Zn2CaRb2S4 in C2/m, no. 12, neutral Rb_i, relative to the pure elements, supercell of 36 atoms by LDA (remark: doubtful: it includes the strain energy of another functional's geometry) -> defect formation energy 1.37 eV
film of Au on CdS(10-10) by r2SCAN with HSE06 band edges (remark: this method failed a lab check: a barrier's change between two contacts on one III–V crystal; this method failed a lab check: a barrier's change between two nitrides or other such compounds on Si or Ge) -> n-type barrier height 0.582 eV, p-type barrier height 1.58 eV; vs measured: Au on CdS: Schottky barrier for electrons 0.78 eV (300 K, n-type; average where reported values spread)
BaSe2 in C2/c, no. 15, neutral V_Ba, in the barium-rich limit by r2SCAN+rVV10 -> net moment change 0.0 Bohr magnetons
Nb6LuCsCl18 in P-31c, no. 163 by r²SCAN -> Cs 5p electron count per atom (filled states) 6.0, occupied Cs 5p band center relative to the valence band maximum -8.91 eV, Lu 5d electron count per atom (filled states) 1.6, Lu 4f electron count per atom (filled states) 14, occupied Lu 4f band center relative to the valence band maximum -5.50 eV, Nb 4d electron count per atom (filled states) 3.8
FeGeMoO6 in P4_2nm, no. 102, at 600 kelvin by r2SCAN+U -> frequency at which the normalised accumulated lattice thermal conductivity for 100 nm crystallites reaches 50% 112 cm⁻¹, frequency at which the normalised accumulated lattice thermal conductivity for 100 nm crystallites reaches 90% 278 cm⁻¹
beta-CuB4O7 by r2SCAN+U with independent particles and r2SCAN+U's gap -> IPA optical dielectric constant 3.39, linear absorption coefficient at a wavelength of 589 nm 0.00 per μm, theoretical maximum solar cell efficiency for a film 50 nm thick 2.4 %
SnBeRbBr5 in C2/c, no. 15 by r2SCAN+rVV10 -> average Bader charge of Rb 0.86 e, average Bader charge of Be 1.69 e, average Bader charge of Sn 1.21 e, average Bader charge of Br -0.75 e
LiTaPt2 in P4/mmm by LDA (remark: doubtful) -> mean magnitude of the group velocity on the Fermi surface 5.947 10⁵ m/s
Sn3Hf2Sc4N3 in C2/c, no. 15 by r²SCAN -> D(EF) with spin-orbit interaction 0.33 per eV per atom
PdGdP in P6_3/mmc, no. 194 by r²SCAN (remark: without LO-TO splitting) -> highest-frequency Γ mode without LO–TO splitting 307 cm⁻¹
Ba2Co2RhAuB4 in C222 by r²SCAN -> electronic DOS in a window of about ±0.2 eV centered on the Fermi energy 0.399 states/eV per atom
RuPbTeO6 in P312, no. 149 by PBEsol+DMFT -> highest long-lived on-site d-electron moment in the paramagnetic (PM) phase 1.688 Bohr magnetons, maximum short-time (τ = 0) d-shell moment 2.055 Bohr magnetons